{"compound": "Al2Te3 (aluminium telluride)", "space_group": "Cc", "method": "AMSET without the carriers' screening of phonons (r²SCAN's bands fitted to HSE06's, with spin-orbit coupling)", "share of polar phonons in the pure crystal's scattering of holes at 600 K [%]": 92, "ratio of the best axis's peak power factor with holes at 600 K by AMSET to the worst axis's at that doping": 8.7, "peak power factor with holes at 600 K by AMSET along the best axis [μW/(cm K²)]": 11.6, "conductivity with 10¹⁹ holes per cm³ at 600 K by AMSET [S/cm]": 13, "mobility with 10¹⁹ holes per cm³ at 600 K by AMSET [cm²/(V s)]": 8}